First-principles data

| compound | space group | method | result |
|---|---|---|---|
| HgIn4Sb4Se | R3m | SOGGA | volume of the conventional unit cell (hexagonal axes) 996.4 Å³; number of atoms in the cell 30; volume per atom 33.21 Å³ |
| Pr2Mn3Ge | Ama2 | DFT-PBE | volume of the conventional unit cell (Z = 4) 465.6 Å³; volume per atom 19.40 Å³ |
| K2PdH3Br | Amm2 | DFT-PBEsol | volume of the conventional unit cell (14 atoms) 255.9 Å³; volume per atom 18.28 Å³ |
| ordered ZnTe0.5S0.5 | I4/mmm | r2SCAN+rVV10 | volume of the conventional unit cell (16 atoms) 424.6 Å³; volume per atom 26.54 Å³ |
| Ta3GeC | Cmcm | DFT-PBEsol | volume of the conventional unit cell (20 atoms) 286.5 Å³; volume per atom 14.33 Å³ |
| B2 PdIn | - | DFT-r2SCAN | volume of the conventional unit cell 34.86 Å³; number of formula units Z 1 |
| Pb2HfTiO6 | P4/mmm | LAK | volume of the conventional unit cell 134.3 Å³; number of formula units Z 1 |
| Ta2Nb5Pd | I4/mmm | PET-MAD-S 1.6 (machine-learned potential) | volume of the conventional unit cell 282.2 Å³; number of formula units Z 2; volume per atom 17.64 Å³ |